Simulation summary

r²SCAN+rVV10 gives the (001) surface of monoclinic Fe(SO4)2 in C2/m (terminated by O over S) (remark: The electron affinity lies outside the usual range, so it may be wrong) a displacement of surface oxygen atoms away from the middle of the slab of -0.04 angstrom.
r2SCAN gives monoclinic ZrNbSi2O7 in C2 (remark: doubtful: a missing or small moment may come from starting with too little spin, or none) an E_form of -2.86 eV/atom.
r2SCAN gives monoclinic Ca3Zn2P4 in C2/m a lowest Γ-point phonon frequency excluding acoustic modes (imaginary reported as negative) of 105.0 1/cm.
r2SCAN predicts that hexagonal TiAl5 in P6_322 has a plasma energy ħω_p of 4.05 eV, an rms band velocity at the Fermi level of 5.00 ×10⁵ m/s, a ρ·λ of 16.5 ×10⁻¹⁶ Ω m², a lowest plasma frequency ωp of 3.75 eV, a ħω_p (max) of 4.19 eV and a resistivity–mean free path product along the best axis of 15.6 ×10⁻¹⁶ Ω m².